RuMn2Ti3 (P4/mmm)
functional: PBEsol+DMFT
electronic heat capacity coefficient γ: 15.816 mJ/(mol K²)

PbAuNi2 (Fm-3m)
functional: DFT-r2SCAN
lowest optical phonon at the zone centre (negative if imaginary): 113.2 cm⁻¹
mean linear thermal expansion coefficient at 300 K: 20.89 10⁻⁶/K
mean Grüneisen parameter at 300 K: 3.340
heat capacity at constant pressure at 300 K: 105.12 J/(mol K)
entropy at 298.15 K: 181.28 J/(mol K)

Ga3Ni2Ca2 (C2/m)
functional: DFT-r2SCAN
energy above hull: 33 meV/atom
cohesive energy: 3.64 eV/atom
states at Fermi level: 0.37 per eV per atom
unenhanced Sommerfeld coefficient: 6.09 mJ/(mol K²)
density: 5.30 g/cm³

Rh2ZrIn (Fm-3m)
functional: DFT-r2SCAN
energy above hull: 25 meV/atom
cohesive energy: 5.57 eV/atom
states at Fermi level: 0.72 per eV per atom
unenhanced Sommerfeld coefficient: 6.80 mJ/(mol K²)
density: 10.1 g/cm³

AuCuF6 (P21/c)
functional: DFT-r2SCAN
vibrational entropy (50 K): 17.6 J/(mol K)
vibrational entropy (100 K): 58.4 J/(mol K)
vibrational entropy (200 K): 140.8 J/(mol K)
vibrational entropy (298 K): 205.6 J/(mol K)
vibrational entropy (600 K): 333.6 J/(mol K)
vibrational entropy (1000 K): 432.8 J/(mol K)

BeGeN2 (I-42d)
functional: DFT-r2SCAN
isochoric heat capacity (50 K): 2.8 J/(mol K)
isochoric heat capacity (100 K): 12.8 J/(mol K)
isochoric heat capacity (200 K): 37.2 J/(mol K)
isochoric heat capacity (298 K): 58.0 J/(mol K)
isochoric heat capacity (600 K): 85.2 J/(mol K)
isochoric heat capacity (1000 K): 94.0 J/(mol K)

Mg2Ba2B2TeO10 (Cmce)
functional: DFT-r2SCAN
vibrational entropy (50 K): 22 J/(mol K)
vibrational entropy (100 K): 78 J/(mol K)
vibrational entropy (200 K): 201 J/(mol K)
vibrational entropy (298 K): 306 J/(mol K)
vibrational entropy (600 K): 544 J/(mol K)
vibrational entropy (1000 K): 743 J/(mol K)

Ga3Zn4Ba2Si (P-4m2)
functional: DFT-r2SCAN
energy above hull: 72 meV/atom
cohesive energy: 2.65 eV/atom
states at Fermi level: 0.44 per eV per atom
unenhanced Sommerfeld coefficient: 10.4 mJ/(mol K²)
density: 5.94 g/cm³

Si0.65Al0.35OxNy glass (N/(N+O) = 0.53)
functional: r²SCAN+rVV10
remark: a learned potential made the glass
vibrational entropy at 300 K: 1.42 k_B per atom
zero-point energy: 104 meV/atom

amorphous Sn45In42Zn13 oxide
functional: r²SCAN+rVV10
remark: a learned potential made the glass
vibrational entropy at 300 K: 2.56 k_B per atom
zero-point energy: 63.9 meV/atom

GaScMnS4 (Pnma)
functional: DFT-r2SCAN
vibrational entropy (50 K): 16.8 J/(mol K)
vibrational entropy (100 K): 60.2 J/(mol K)
vibrational entropy (200 K): 142.1 J/(mol K)
vibrational entropy (298 K): 202.3 J/(mol K)
vibrational entropy (600 K): 317.8 J/(mol K)
vibrational entropy (1000 K): 406.0 J/(mol K)

IrCuS3 (C2/m)
functional: PBEsol+DMFT
electronic heat capacity coefficient γ: 3.230 mJ/(mol K²)

Sn7Ni2Nd3 (Cmmm)
functional: DFT-r2SCAN
remark: 4f levels left out
energy above hull: 21 meV/atom
states at Fermi level: 0.29 per eV per atom
unenhanced Sommerfeld coefficient: 8.3 mJ/(mol K²)
density: 7.96 g/cm³
formation energy with spin-orbit coupling: -0.603 eV/atom

GeV2C2Sn (I-4m2)
functional: PBEsol+DMFT
electronic heat capacity coefficient γ: 38.292 mJ/(mol K²)

Ga4Sr (I4/mmm)
functional: ab initio molecular dynamics (r²SCAN, at a learned potential's melting point)
heat of fusion by ab initio dynamics: 110.0 kJ/mol
change of volume on melting: 11.8 %
volume of the crystal at the calculated melting point, by ab initio dynamics: 22.97 Å³ per atom
density of the melt at the calculated melting point, by ab initio dynamics: 4.74 g/cm³
mean diffusion coefficient of the melt's atoms at the calculated melting point, by ab initio dynamics: 3.3 10⁻⁵ cm²/s
density of states at the Fermi level of the melt at the calculated melting point, by ab initio dynamics: 0.44 per eV and atom

Al4AgNi3 (P4/mmm), (110) surface, thickness t = 4.1 Å
functional: PBEsol+DMFT
electronic heat capacity coefficient γ: 16.568 mJ/(mol K²)

GaPt9Fe2 (P4/mmm)
functional: DFT-r2SCAN
energy above hull: 6 meV/atom
cohesive energy: 5.63 eV/atom
states at Fermi level: 0.69 per eV per atom
unenhanced Sommerfeld coefficient: 19.6 mJ/(mol K²)
density: 18.18 g/cm³
formation energy with spin-orbit coupling: -0.329 eV/atom

Al3AgFe2 (P4/mmm)
functional: PBEsol+DMFT
electronic heat capacity coefficient γ: 25.596 mJ/(mol K²)

MoTaTe4 (Pmn21)
functional: r²SCAN+rVV10, harmonic, at constant volume
harmonic heat capacity at 298 K by r2SCAN: 143.4 J/(mol K)

MoTe2 (molybdenum ditelluride), sheet, +0.8% in-plane biaxial strain
functional: PBEsol+DMFT
electronic heat capacity coefficient γ: 1.689 mJ/(mol K²)

Ga3Ti4 (P63/m)
functional: DFT-r2SCAN
energy above hull: 130 meV/atom
cohesive energy: 4.28 eV/atom
states at Fermi level: 0.58 per eV per atom
unenhanced Sommerfeld coefficient: 9.52 mJ/(mol K²)
density: 5.95 g/cm³

Ag5Ga3 (Pmm2)
functional: DFT-r2SCAN
energy above hull: 51 meV/atom
cohesive energy: 2.82 eV/atom
states at Fermi level: 0.26 per eV per atom
unenhanced Sommerfeld coefficient: 4.96 mJ/(mol K²)
density: 9.13 g/cm³

Ir5Sr2B4 (Fmmm)
functional: DFT-r2SCAN
energy above hull: 13 meV/atom
cohesive energy: 6.46 eV/atom
states at Fermi level: 0.37 per eV per atom
unenhanced Sommerfeld coefficient: 9.7 mJ/(mol K²)
density: 12.34 g/cm³
formation energy with spin-orbit coupling: -0.630 eV/atom

CaNiGe2Si (I4mm)
functional: DFT-r2SCAN
energy above hull: 88 meV/atom
cohesive energy: 4.27 eV/atom
states at Fermi level: 0.32 per eV per atom
unenhanced Sommerfeld coefficient: 3.80 mJ/(mol K²)
density: 5.20 g/cm³

C4H6Mn2O6 (P21/c)
functional: r²SCAN+U+rVV10
isochoric heat capacity (50 K): 43 J/(mol K)
isochoric heat capacity (100 K): 101 J/(mol K)
isochoric heat capacity (200 K): 178 J/(mol K)
isochoric heat capacity (298 K): 229 J/(mol K)
isochoric heat capacity (600 K): 320 J/(mol K)
isochoric heat capacity (1000 K): 373 J/(mol K)

WNb3Se2S6 (Imm2)
functional: r²SCAN+rVV10
energy above hull: 29 meV/atom
cohesive energy: 5.46 eV/atom
states at Fermi level: 0.30 per eV per atom
unenhanced Sommerfeld coefficient: 8.6 mJ/(mol K²)
density: 5.67 g/cm³
formation energy with spin-orbit coupling: -1.069 eV/atom

SnAgCa (Imm2)
functional: DFT-r2SCAN
energy above hull: 0.0 meV/atom
cohesive energy: 3.30 eV/atom
states at Fermi level: 0.25 per eV per atom
unenhanced Sommerfeld coefficient: 1.77 mJ/(mol K²)
density: 5.99 g/cm³
formation energy with spin-orbit coupling: -0.567 eV/atom

Pd7Pt3 (Amm2)
functional: PBEsol+DMFT
electronic heat capacity coefficient γ: 46.21 mJ/(mol K²)

WNb (Cmmm)
functional: DFT-r2SCAN
lowest optical phonon at the zone centre (negative if imaginary): 170.9 cm⁻¹
mean linear thermal expansion coefficient at 300 K: 5.522 10⁻⁶/K
mean Grüneisen parameter at 300 K: 1.716
heat capacity at constant pressure at 300 K: 48.22 J/(mol K)
entropy at 298.15 K: 63.64 J/(mol K)

Ga2Eu3P4 (C2/c)
functional: DFT-r2SCAN
energy above hull: 5 meV/atom
cohesive energy: 3.93 eV/atom
states at Fermi level: 0.06 per eV per atom
unenhanced Sommerfeld coefficient: 1.35 mJ/(mol K²)
density: 5.64 g/cm³

chalcopyrite lithium aluminum telluride (LiAlTe2)
functional: first-order quasi-harmonic phonons in HSE06 (with r²SCAN's k-mesh correction)
Reuss bulk modulus at 300 K by HSE06: 28.7 GPa
mean linear thermal expansion from 300 to 1000 K by HSE06: 12.5 10⁻⁶/K
mean linear thermal expansion at 300 K by HSE06: 11.2 10⁻⁶/K
mean Grüneisen parameter at 300 K by HSE06: 0.78
heat capacity at constant pressure at 300 K by HSE06: 92.0 J/(mol K)
thermal pressure coefficient at 300 K by HSE06: 0.98 MPa/K

Sn3Ti3CoSeS (P-6)
functional: PBEsol+DMFT
electronic heat capacity coefficient γ: 23.904 mJ/(mol K²)